Simulation summary

| Formula | Space group | Case | Functional | Remark | Mean Fermi velocity ⟨v$_{F}$⟩ [10⁵ m/s] |
|---|---|---|---|---|---|
| SnMg | Pm$\bar{3}$m | - | LDA+SOC | doubtful | 12.33 |
| TaNb2Al | P4/mmm | - | r2SCAN+SOC | doubtful | 3.124 |
| ZrS | P4/nmm | -0.8% biaxial strain in the (110) plane | rev-vdW-DF2 | doubtful | 4.965 |
| InBi2 | P6/mmm | +0.8% uniaxial strain along [1-100] | SCAN | doubtful | 10.63 |
| ZrSe | P6$_{3}$/mmc | - | DFT (PBEsol) | doubtful | 3.813 |
| B11 TiAg | P4/nmm | +1.6% uniaxial strain along [110] | DFT-LDA | doubtful | 3.509 |
| AlZn$_{2}$ | Immm | - | OFR2 | doubtful | 12.65 |